DFT results

At the DFT-LDA level, Sc3Si4Y2 (Pnma, no. 62) shows a conventional cell volume of 693.0 Å³ and a number of formula units Z of 4.